{"formula": "CuMg2GaSe4", "sg": "#121", "case": "Al_Mg center", "xc": "DD-RSH-CAM", "remark": "further charges may be stable", "transition level above valence band (+1/0) [eV]": 3.01, "transition level below conduction band (+1/0) [eV]": 0.03}
{"formula": "Ama2 Sr2GeSe4(100) on F-43m GaN(110)", "xc": "r2SCAN+rVV10 with HSE06 band edges", "valence offset (film less substrate) [eV]": 0.378, "conduction offset (film less substrate) [eV]": 0.00719}
{"formula": "largely disordered AlBe–a-ZrO2 interface, with 2 O/nm² at the interface", "xc": "r2SCAN with HSE06 band edges", "remark": "a learned potential made the glass; doubtful", "hole barrier [eV]": 4.318}
{"formula": "LuMoO4", "sg": "C2/c", "xc": "HSE", "sizes of the largest moments within atomic spheres (Mo) [μB]": 0.48}
{"formula": "La8Sb5Se", "sg": "#82", "xc": "r2SCAN+rVV10", "elastic constant (C11) [GPa]": 118, "elastic constant (C12) [GPa]": 41.4, "elastic constant (C13) [GPa]": 30.0, "elastic constant (C33) [GPa]": 106, "elastic constant (C44) [GPa]": 23.1, "elastic constant (C66) [GPa]": 25.6}
{"formula": "K2HgSnO4", "sg": "#5", "xc": "r²SCAN", "electron density of states mass [m_e]": 0.51, "effective density of conduction states at 300 K [per cm³]": 9e+18, "distance to the next conduction band [eV]": 3.37, "hole mass [m_e]": 2.7, "hole density of states mass [m_e]": 4.1, "effective density of valence states at 300 K [per cm³]": 2.1e+20}
{"formula": "PbS", "sg": "#186", "xc": "r2SCAN+rVV10", "nearest neighbours (Pb–S) [Å]": 2.85}
{"formula": "Ba2ZnTcO6", "sg": "#225", "xc": "r²SCAN", "electrons per atom (filled shells, O 2p)": 5.1, "band centre from the Fermi level (filled shells, O 2p) [eV]": -3.63}
{"formula": "InAl5AsSb5", "sg": "P3m1", "case": "at 1.5 GPa", "xc": "B1WC", "volume [Å³ per atom]": 27.9}
{"formula": "ordered Hg0.25Cd0.75Se0.25Te0.75", "sg": "#156", "xc": "r²SCAN", "lowest optical phonon at the zone centre (negative if imaginary) [cm⁻¹]": 19.38, "mean lattice thermal conductivity at 300 K [W/(m K)]": 1.628, "lattice thermal conductivity across the c axis at 300 K [W/(m K)]": 1.719, "lattice thermal conductivity along the c axis at 300 K [W/(m K)]": 1.448, "mean lattice thermal conductivity at 300 K with a single isotope of each element [W/(m K)]": 1.639}
{"formula": "KHg2AlSe4", "sg": "I222", "xc": "r2SCAN+rVV10", "mean Bader basin volume (K) [Å³]": 22.4, "mean Bader basin volume (Hg) [Å³]": 26.5, "mean Bader basin volume (Al) [Å³]": 6.2, "mean Bader basin volume (Se) [Å³]": 36.4}
{"formula": "TiAs2", "sg": "#140", "case": "(112) facet", "xc": "r²SCAN", "work function [eV]": 4.90}
{"formula": "Na4Dy3PuS8", "sg": "R-3m", "xc": "r²SCAN", "electron mass (in the ab plane) [m_e]": 5.5}
{"formula": "HfMoSn2Se8", "sg": "#12", "case": "-2.25% biaxial strain in (010), no Poisson relaxation", "xc": "rev-vdW-DF2", "density of states within about 0.4 eV of the Fermi level [states/eV per atom]": 0.495, "largest spin moment on one atom [μB]": 0.001, "energy relative to the unstrained cell [meV/atom]": 7.652, "mean in-plane stress, positive in tension [GPa]": -2.299}
{"formula": "V3IrPt2", "sg": "#12", "xc": "OFR2", "energy of formation [eV per atom]": -0.59}
{"formula": "VSbO2", "sg": "#12", "xc": "r2SCAN+U", "field gradient Vzz (V) [×10²¹ V/m²]": -7.06, "field gradient's asymmetry (V)": 0.39, "quadrupole coupling size (V) [MHz]": 8.88, "highest NQR line (V) [MHz]": 1.87, "field gradient Vzz (Sb) [×10²¹ V/m²]": 37.8, "field gradient's asymmetry (Sb)": 0.01}
{"formula": "CdZn2S2Se", "sg": "#21", "xc": "r²SCAN", "remark": "doubtful: two programs disagree under PBEsol", "static permittivity": 18.4}
{"formula": "ZrSnO4", "sg": "#13", "case": "ion: Cu, by: interstitial, directions: 1", "xc": "HSE06 (on a learned potential's structures, which DFT didn't relax again where its forces were small, with any size correction from that potential's own relaxations, and in HSE06's lattice)", "migration barrier for interstitial Cu along the easiest path, by HSE06 [eV]": 0.394}
{"formula": "Y4SbTeSe2", "sg": "#10", "xc": "r2SCAN+rVV10", "states at Fermi level with spin-orbit coupling [per eV per atom]": 0.40}
{"formula": "C8H20Cl4MoO2", "sg": "#14", "xc": "r2SCAN+rVV10", "mean electron mass [electron masses]": 23.00}
{"formula": "Ti6InSi", "sg": "#187", "xc": "r²SCAN", "plasma frequency [eV]": 2.02, "rms Fermi velocity [×10⁵ m/s]": 2.00, "resistivity times mean free path [×10⁻¹⁶ Ω m²]": 26.2, "lowest plasma frequency [eV]": 1.69, "highest plasma frequency [eV]": 2.56, "resistivity times mean free path along best axis [×10⁻¹⁶ Ω m²]": 16.3}
{"formula": "Ca3ZnGa3", "sg": "C2/m", "xc": "r²SCAN", "elastic constant (C46) [GPa]": 4.1}
{"formula": "spinel CuHf2S4", "xc": "r²SCAN", "states at the Fermi level [per eV per atom]": 0.35}
{"formula": "paraelectric SbSI", "case": "negative charge carriers (e⁻)", "xc": "r2SCAN + spin-orbit coupling", "highest power factor over relaxation time (300 K) [×10¹⁰ W/(m K² s)]": 12, "highest power factor over relaxation time (600 K) [×10¹⁰ W/(m K² s)]": 22, "highest power factor over relaxation time (900 K) [×10¹⁰ W/(m K² s)]": 30}